Computed values

| formula | space group | system | measured | theory | remark | result |
|---|---|---|---|---|---|---|
| BaTeS3 | Pnma | Te vacancy | - | DFT-HSE06 | - | trap level E_t − E_v (2+/+) 0.56 eV; trap depth E_c − E_t (2+/+) 2.13 eV; trap level E_t − E_v (+/0) 0.78 eV; trap depth E_c − E_t (+/0) 1.90 eV; trap level E_t − E_v (0/2-) 2.05 eV; trap depth E_c − E_t (0/2-) 0.63 eV |
| zincblende CdTe | F-43m | Ru_{Cd} defect | - | DD-RSH-CAM | - | trap level E_t − E_v (2+/+) 0.16 eV; trap depth E_c − E_t (2+/+) 1.82 eV |
| triclinic Sr5Mo2N7 | P-1 | C_{N} defect, site 2i at 0.03 0.55 0.82 | - | DFT-HSE06 | - | trap level E_t − E_v (+/0) 0.20 eV; trap depth E_c − E_t (+/0) 1.88 eV; trap level E_t − E_v (0/-) 1.02 eV; trap depth E_c − E_t (0/-) 1.07 eV |
| tetragonal Y2O2Te | I4/mmm | v_{O} defect | - | DFT-HSE06 | further charges may be stable | trap level E_t − E_v (2+/+) 0.53 eV; trap depth E_c − E_t (2+/+) 1.12 eV; trap level E_t − E_v (+/0) 1.38 eV; trap depth E_c − E_t (+/0) 0.28 eV |
| orthorhombic Ag2Zr(SeO3)2F2 | Cmce | N_{O} defect, site 8f at 0 0.24 0.92 | - | DD-RSH-CAM | - | trap level E_t − E_v (0/-) 2.36 eV; trap depth E_c − E_t (0/-) 3.18 eV |
| α-Al2O3 | R-3c | Mg_{Al} defect | Al2O3 (sapphire, R-3c): defect level above the valence band = 0.7 eV (single crystal, for Mg, 220 to 300 K, acceptor, thermal energy to free trapped hole, compensated crystals after UV excitation, thermal recombination kinetics) | DD-RSH-CAM | further charges may be stable | trap level E_t − E_v (+/0) 1.61 eV; trap depth E_c − E_t (+/0) 8.45 eV; trap level E_t − E_v (0/-) 2.22 eV; trap depth E_c − E_t (0/-) 7.83 eV |
| wurtzite AlN | P63mc | v_{N}–Zr_{Al} pair | - | PBE0 | - | trap level E_t − E_v (3+/2+) 0.90 eV; trap level E_t − E_v (2+/+) 3.06 eV; trap level E_t − E_v (+/0) 3.66 eV; trap level E_t − E_v (0/-) 4.59 eV; trap level E_t − E_v (-/2-) 5.21 eV |
| β-B2O3 | Cmc21 | S on O's site, site 4a at 0 0.25 0.93 | - | r²SCAN with HSE06 band edges | - | trap level E_t − E_v (+/0) 2.38 eV; trap depth E_c − E_t (+/0) 8.26 eV; trap level E_t − E_v (0/2-) 7.47 eV; trap depth E_c − E_t (0/2-) 3.17 eV |
| tetragonal AgZn2AlSe4 | I-42m | In_{Zn} defect | - | DD-RSH-CAM | further charges may be stable | trap level E_t − E_v (+/0) 2.69 eV; trap depth E_c − E_t (+/0) 0.14 eV; trap level E_t − E_v (0/-) 2.81 eV; trap depth E_c − E_t (0/-) 0.03 eV |
| cubic MgCd3O4 | P-43m | In_{Cd} defect | - | DD-RSH-CAM | - | trap level E_t − E_v (+/0) 2.74 eV; trap depth E_c − E_t (+/0) 0.03 eV |
| AgCuInGaTe4 | I-4 | Mg on In's site | - | DFT-HSE06 | - | trap level E_t − E_v (0/-) 0.03 eV; trap depth E_c − E_t (0/-) 1.08 eV |
| monoclinic KSnPS4 | P21/c | S_{i} defect | - | DFT-HSE06 | - | trap level E_t − E_v (0/2-) 1.93 eV; trap depth E_c − E_t (0/2-) 0.63 eV |